{"formula": "cesium rubidium phosphide CsRb₂P₇", "sg": "P4₁", "xc": "hybrid DFT (HSE06)", "net moment [μB/formula unit]": 0.00}
{"formula": "Zn2Be4SeS5", "sg": "Cm", "xc": "r2SCAN+rVV10", "net moment [μB/formula unit]": 0.00}
{"formula": "bismuth zirconium molybdenum oxide Bi₂ZrMoO₈", "sg": "C2", "xc": "hybrid DFT (HSE06)", "net moment [μB/formula unit]": 0.00}
{"formula": "SrSi6N8", "sg": "Imm2", "xc": "DFT (r2SCAN)", "net moment [μB/formula unit]": 0.00}
{"formula": "intermetallic FeCoPt", "sg": "Imm2", "xc": "DFT-PBEsol", "net moment [μB/formula unit]": 4.72}
{"formula": "intermetallic CoPdNi₂In", "sg": "P3m1", "xc": "PBEsol+SOC", "remark": "another spin order may be lower", "net moment [μB/formula unit]": 2.70}
{"formula": "lithium barium titanium hydride LiBaTiH₆", "sg": "F4̄3m", "xc": "DFT (r2SCAN)", "remark": "another spin order may be lower", "net moment [μB/formula unit]": 1.00}
{"formula": "Mn3NiN", "sg": "P-4m2", "xc": "DFT-PBEsol", "net moment [μB/formula unit]": 0.00}